Calculated properties

r2SCANh predicts that H4Mg10O18Si3 [Pnn2] has a formation energy from the elements of -2.7 eV atom⁻¹. In the lab, H4Mg10O18Si3 (superhydrous B, Pnnm) shows a formation enthalpy of -9328 kJ/mol, or -2.762 eV/atom (298 K, drop-solution calorimetry).
r2SCAN gives Ag2Mg8Sn [C2/m] a partial DOS of Ag 4d states at E_F per eV and Ag atom of 0.019, a partial DOS of Sn 5s states at E_F per eV and Sn atom of 0.049 and a partial DOS of Sn 5p states at E_F per eV and Sn atom of 0.36.
r2SCAN+U gives Mg5O6V [P-3m1] a bulk modulus K of 169 GPa.
r2SCAN predicts that Ag7Al [P4/mmm] has a nearest-neighbour spacing d(Ag–Ag) of 2.85 Å and a shortest Ag–Al distance of 2.85 Å.
HSE06 + spin-orbit coupling gives electrons in chalcopyrite BeP2Sn a thermopower at room temperature for a doping level of 1e+18 cm⁻³ of -465 μV/K, a thermopower at room temperature for a doping level of 1e+19 cm⁻³ of -270 μV/K, a thermopower at room temperature for a doping level of 1e+20 cm⁻³ of -101 μV/K and a thermopower at room temperature for a doping level of 1e+21 cm⁻³ of -44 μV/K.
r2SCAN gives Co4Y [I4/mmm] a partial DOS of Y 4d states at E_F per eV and Y atom of 0.37 and a partial DOS of Co 3d states at E_F per eV and Co atom of 0.60.
r2SCAN shifted to the HSE06 gap gives AuGaS2 [Cc] a RI (long-wavelength limit) of 2.60, an electronic dielectric constant of 6.76, a n(589 nm) of 2.79, a birefringence Δn at long wavelengths of 0.133, a birefringence value (Δn) at λ = 589 nm of 0.111 and an energy at which direct absorption first reaches 1 per micrometre of 2.83 eV.
r2SCAN predicts that Rh3(AsO4)(PO4)2 [Cmcm] has a calculated E_gap of 0.9 eV.
r2SCAN predicts that La3Ni2Pt2Ge4 [Immm] has an ε_2^inter(3 eV) of 12 and an ε_2^inter(5 eV) of 9.0.
r2SCAN gives Ta4MnCo [I422] an absorption cross section per unit volume of a small sphere in water from 400 to 700 nm of 12 μm²/μm³ and an absorption cross section per unit volume of a small sphere in water from 700 to 1350 nm of 3.6 μm²/μm³.
r2SCAN with HSE06 band edges gives La on the Ca site in CaO6Sc2Ti [R3] (in the growth limit that most favours this defect) (remark: further charges may be stable) a formation energy (charge +1, Fermi level at VBM) of -3.23 eV and a formation energy (charge 0, Fermi level at VBM) of 0.95 eV.
r2SCAN gives GeS4Si [I-4] (at 300 kelvin) a phonon thermal conductivity along the a axis of 8.4 W m⁻¹ K⁻¹, a b-direction phonon thermal conductivity k_ph of 8.4 W m⁻¹ K⁻¹ and a κ_L,c of 11 W m⁻¹ K⁻¹.
r2SCAN predicts that Ge3Ni11Si3 [Pmn2_1] has a calculated E_gap of 0.0 eV.
HSE06 gives Al9BBeO16 [R3m] (temperature: 300, grain: 20) an average lattice thermal conductivity without isotope scattering at room temperature from the Boltzmann transport equation using HSE06 of 19.58 W m⁻¹ K⁻¹, a HSE06-BTE ratio of four-phonon to total scattering for heat-conducting modes at room temperature of 1.8 % and a MFP below which phonons contribute 50% of κ_lat at room temperature (HSE06, BTE) of 78.5 nm.
r2SCAN gives RbV2O6H [C2/c] a formation energy from the elements of -2.2 eV atom⁻¹.
r2SCAN+rVV10 with HSE06 band edges predicts that Sn on the In site in In2Li2Se6Si [Cc] (4a site at (0.02, 0.4, 0.31)) has a number of unpaired electrons (q = +1) of 0.00, a number of unpaired electrons (q = 0) of 1 and a number of unpaired electrons (q = -1) of 0.00.
HSE06 predicts that AlCTa2 MAX phase [P6_3/mmc] (biaxially strained by +1.2% in the (10-10) plane) has a calculated E_gap of 0.0 eV. Experiment gives unstrained AlCTa2 (211 MAX phase, P63/mmc) a band gap of 0 eV (a metal, no gap).
r2SCAN+rVV10 gives Fm-3m ZrC(100) on Fm-3m TaN(100) a separation work of 1.80 J/m^2, a smallest cross-interface atomic separation of 2.01 Å and a contact potential difference of 0.977 eV.
GFN1-xTB (tight binding) gives ZrSe3 (zirconium triselenide) [P2_1/m] (biaxially strained by +1.5% in the (001) plane) a frequency of the lowest Γ-point optical mode (negative values denote imaginary frequencies) of 50.67 cm⁻¹.
HSE06 gives N on the S site in SSe3Zn4 [R3m] an acceptor level (0/1-) above E_v of 0.11 eV and an acceptor level (0/1-) below E_c of 2.36 eV.
r2SCAN+rVV10 predicts that amorphous Hf31Si25Al22Y22 oxide (remark: a learned potential made the glass; this method failed its lab check; its conductivities tend to be low) has an Allen-Feldman thermal conductivity at 600 K of 0.930 W m⁻¹ K⁻¹.
PBEsol predicts that hcp cobalt [P6_3/mmc] has a bulk modulus K of 247 GPa. In the lab, Co (P63/mmc) shows a bulk modulus of 191.4 GPa (300 K).
HSE06+D3 gives CoN2Si [I-42d] a largest atomic magnetic moment of 2.40 μB, a net magnetization of 0.00 T and a FM stabilisation energy against the most favourable competing order of -133 meV per magnetic atom.
r2SCAN+U+rVV10 predicts that Ba2I6Mn [P2_1/c] has a mean local plus induced spin moment per Mn atom of 5 μB.
r2SCAN predicts that NbPd9Y2 [P4/mmm] has a bare Drude plasma energy of 3.20 eV, a lowest unscreened intraband plasma energy over electric-field directions of 3.13 eV, a ħω of the lowest plasmon of 9.53 eV, an opaque-surface solar absorptance α_sol of 45 %, a visible transmittance T_vis at a film thickness of 10 nm of 17 % and a spectral extent of optical hyperbolicity of 0.00 eV.
AM05 gives Al2As4Ba2Sr [C2/m] a calculated E_gap of 0.2 eV.
r2SCAN+rVV10 gives C14H11ClF3N [P-1] a volume per atom of 10 Å³/atom.
r2SCAN+rVV10 predicts that Na2BeTe2 [Ibam] has a tellurium 5s occupation number per atom of 1.6, an occupied Te 5s band centre relative to the VBM of -10.20 eV, a tellurium 5p occupation number per atom of 4.8 and an occupied Te 5p band centre relative to the VBM of -1.61 eV.
HSE06 gives AgHg2GaS4 [I-42m] a calculated smallest direct band-gap energy E_g,dir of 1.19 eV and a calculated electronic band gap E_g with SOC included of 1.18 eV.
r2SCAN gives Ge2La2Pd5 [P4/mmm] a partial DOS of La 5d states at E_F per eV and La atom of 0.57, a partial DOS of La 4f states at E_F per eV and La atom of 0.053, a partial DOS of Pd 4d states at E_F per eV and Pd atom of 0.23, a partial DOS of Ge 4s states at E_F per eV and Ge atom of 0.027 and a partial DOS of Ge 4p states at E_F per eV and Ge atom of 0.52.
PBEsol+DMFT gives Ag3CrSc3Se8 [R-3m] a largest long-lived d-shell local moment in the paramagnetic state of 3.288 μB and a maximum instantaneous local moment of a d shell of 3.493 μB.
r2SCAN+rVV10 gives Cs2MgSb2Zn [Ibam] an antimony 5p occupation number per atom of 4.8 and an occupied Sb 5p band centre relative to the VBM of -1.73 eV.